| Crystal | Case | Method | Remark | Result |
|---|---|---|---|---|
| interfacial Be occupying Ga or In lattice sites in the In0.5Ga0.5As/InP(001) heterostructure | 1.43×10¹⁴ per cm² | hybrid DFT (HSE06) | - | segregation energy (from the interior of InP) -0.31 eV; segregation energy (from the interior of In0.5Ga0.5As) 0.02 eV; partition energy (inside In0.5Ga0.5As less inside InP) -0.32 eV |
| Pt/GaN junction, Pt(001) on GaN(0001), with Se_N at the interface | 0.71×10¹⁴ per cm² | DFT (r2SCAN) | the reference site may not be converged; an idealized interface; this method failed its lab check on Si and Ge | segregation energy (from the interior of GaN) -2.02 eV |
| TiSi(111)/Si(001) interface with Ge substituted for Si | 0.56×10¹⁴ per cm² | DFT (r2SCAN) | an idealized interface; this method failed its lab check | segregation energy (from the interior of Si) -0.12 eV; segregation energy (from the interior of TiSi) -0.45 eV; shift of the electron barrier (doped less clean) -0.01 eV |
| C54-TiSi2(311)/Si(111) interface with Ga substituted for Si | 0.43×10¹⁴ per cm² | DFT (r2SCAN) | the contact is strongly strained; the reference site may not be converged; an idealized interface; this method failed its lab check | segregation energy (from the interior of Si) -1.03 eV; segregation energy (from the interior of C54-TiSi2) -0.74 eV |
| Bi substituting for Ge or Si at the CoSi2(001)/Si0.5Ge0.5(001) interface | 0.81×10¹⁴ per cm² | DFT (r2SCAN) | the contact is strongly strained; an idealized interface; this method failed its lab check | segregation energy (from the interior of Si0.5Ge0.5) -0.39 eV; segregation energy (from the interior of CoSi2) -1.46 eV |
| interfacial Si occupying Ga or In lattice sites in the In0.5Ga0.5As/InP(001) heterostructure | 1.43×10¹⁴ per cm² | hybrid DFT (HSE06) | another sort of site lies lower | segregation energy (from the interior of In0.5Ga0.5As) 0.03 eV |
| interstitial O at the NiGe(212)/Ge(001) interface | 0.78×10¹⁴ per cm² | DFT (r2SCAN) | another sort of site lies lower; the contact is strongly strained; an idealized interface; this method failed its lab check | segregation energy (from the interior of Ge) -0.75 eV; segregation energy (from the interior of NiGe) -1.90 eV |
| NiSi2(111)/Si(111) interface (type B) with interstitial H | 0.49×10¹⁴ per cm² | DFT (r2SCAN) | another sort of site lies lower; an idealized interface; this method failed its lab check | segregation energy (from the interior of Si) -1.18 eV; segregation energy (from the interior of NiSi2) -1.41 eV; shift of the electron barrier (doped less clean) -0.03 eV |